## chalcopyrite CuAlS2 in I-42d
r²SCAN results
hole polaron coupling constant α: 0.72
electron Fröhlich coupling constant: 0.40

## Al5C3N in P63/mmc
r²SCAN results
hole polaron coupling constant α: 2.1
electron Fröhlich coupling constant: 0.77